Task: estimate the r²SCAN result for cubic IrSn2 in Fm-3m, #225.
Answer: interband ε2 (3 eV) 12 and interband ε2 (5 eV) 10

Q: What does r2SCAN+rVV10 give for monoclinic Rb2Li2CeSe4 in C2/m, #12?
A: The shear modulus is 17.7 GPa, the Young's modulus is 44.6 GPa, the Poisson ratio is 0.26, the density is 4.31 g/cm³, the hydrostatic bulk modulus is 30.8 GPa and the universal anisotropy index is 0.41.

Q: What does r2SCAN + SOC give for Rb2Se2 in P-62m (remark: The undoped crystal's own electrons and holes change the coefficient by 10 μV/K or more up to 10¹⁹ per cm³ at 900 K, and the second set's often at heavier doping and lower temperature too. Those values hang on the gap, and on giving electrons and holes the same relaxation time. r2SCAN usually makes a gap too narrow. HSE06 gives these bands a gap of 1.74 eV)?
A: The undoped Seebeck coefficient (a, 600 K) is -555 μV/K, the undoped Seebeck coefficient (a, 900 K) is -384 μV/K, the undoped Seebeck coefficient (c, 600 K) is -810 μV/K and the undoped Seebeck coefficient (c, 900 K) is -608 μV/K.

Q: What does r²SCAN give for monoclinic Ho3Co2Zn4 in C2/m, #12?
A: The largest spin moment within a sphere without 4f moments is 1.50 μB.

Task: estimate the Meep, on r2SCAN+U with the gap of HSE06 result for Al9CrO12(BO3)2 in P1.
Answer: wire-grid extinction ratio at 193 nm 0.1 dB and wire-grid transmittance at 193 nm 96 %

Q: What does r2SCAN+rVV10 with HSE06 band edges give for the MoSi2(001) (I4/mmm)/Ca4Sb2O(001) (I4/mmm) contact (remark: this method failed a lab check: a barrier's change between two metals on one substrate)?
A: The electron barrier is 0.56 eV and the hole barrier is 0.81 eV.

Q: What does r2SCAN+rVV10 give for orthorhombic ZnBeTe2 in Pmc2_1, #26 (at 300 kelvin)?
A: The frequency below which heat is carried in 100 nm grains (50%) is 66 cm-1 and the frequency below which heat is carried in 100 nm grains (90%) is 115 cm-1.

Q: What does GGA-PBEsol give for wurtzite indium(III) antimonide?
A: The lowest optical phonon at the zone centre (negative if imaginary) is 26.65 cm⁻¹.

Task: estimate the r²SCAN result for trigonal SrZnTe2 in P3m1, #156.
Answer: density 4.98 g/cm³, energy above competing phases 197 meV/atom and cohesive energy 3.06 eV/atom

Task: estimate the r2SCAN+rVV10 result for orthorhombic CsUZrTe5 in Pmma, #51.
Answer: states at the Fermi level per eV per atom of its element (U 6d) 0.11, states at the Fermi level per eV per atom of its element (U 5f) 1.15, states at the Fermi level per eV per atom of its element (Zr 4d) 0.23, states at the Fermi level per eV per atom of its element (Te 5s) 0.007 and states at the Fermi level per eV per atom of its element (Te 5p) 0.20

Task: estimate the HSE result for tetragonal LaFeSnN in P4/nmm, #129 ((100)-layered antiferromagnetic order).
Answer: computed band gap 0.00 eV

Task: estimate the r2SCAN + SOC result for conduction electrons in tetragonal CuSbAs2 in I-42d, #122 (remark: The undoped crystal's own electrons and holes change the coefficient by 10 μV/K or more up to 10²⁰ per cm³ at 300 K, up to 10²⁰ at 600 K and up to 10²¹ at 900 K, and the second set's often at heavier doping and lower temperature too. Those values, of which some even have their sign reversed, hang on the overlap, and on giving electrons and holes the same relaxation time. r2SCAN can close a real gap. HSE06 gives these bands no gap).
Answer: Seebeck coefficient at 300 K (doping 1e+18 per cm³) 2 μV/K, Seebeck coefficient at 300 K (doping 1e+19 per cm³) 1 μV/K, Seebeck coefficient at 300 K (doping 1e+20 per cm³) -11 μV/K and Seebeck coefficient at 300 K (doping 1e+21 per cm³) -36 μV/K